orthorhombic sodium lithium calcium iodide NaLiCaI$_4$ (Pnma, No. 62) by DFT (r2SCAN) => net moment 0.00 μB per formula unit
cubic intermetallic ScZrCoZn (F-43m, No. 216) by DFT (r2SCAN) => total spin moment per formula unit 0.59 μB
beta-Ca$_3$N$_2$ by DFT (r2SCAN) => net moment 0.00 μB per formula unit
cubic intermetallic VMnCoGa (F-43m, No. 216) by DFT (r2SCAN) => magnetic moment per formula unit 0.01 μB
Ba2SeO5 (I4mm) by DFT (r2SCAN) => net moment per formula unit 0.00 μB
Ti2Sn3O10 (Cmm2) by DFT (r2SCAN) => net magnetic moment 0.00 μB/formula unit
cubic MgSiF$_6$ (Fm-3m, No. 225) by PBE0 => net magnetic moment 0.00 μB per formula unit
tetragonal intermetallic Fe$_4$Ir (I4/m, No. 87) by hybrid DFT (HSE06) => total spin moment 13.01 μB per formula unit
trigonal sodium lanthanum bromide Na$_4$La$_2$Br$_9$ (P-3c1, No. 165) by r2SCAN+rVV10 => total spin moment 1.00 μB/formula unit
monoclinic iron chromium oxide Fe$_3$CrO$_6$ (Pc, No. 7) by r2SCAN+U => net moment 0.00 μB per formula unit
D019 MoRh$_3$ (P6$_3$/mmc, No. 194) by DFT (r2SCAN) => magnetic moment 0.00 μB/formula unit
TiMnPtGa (F-43m) by DFT (r2SCAN) => magnetic moment per formula unit 0.00 μB